Simulation summary

formula & space group & method & relative contribution of polar optical phonons to hole scattering in the pure crystal at room temperature [%] & p-type power factor anisotropy at room temperature (AMSET, best-axis peak over worst-axis value at the same doping) & maximum p-type power factor along the best axis at room temperature from AMSET [μW/(cm K²)] & AMSET electrical conductivity at room temperature for a hole concentration of 10¹⁹ cm⁻³ [S/cm] & hole drift mobility μ computed using AMSET at a carrier density of 10¹⁹ cm⁻³ and 300 K [cm2/V·s] \\
\hline
InTe & P63/mmc & AMSET without the carriers' screening of phonons (r²SCAN's bands fitted to HSE06's, with spin-orbit coupling) & 93 & 5.3 & 13.5 & 176 & 110 \\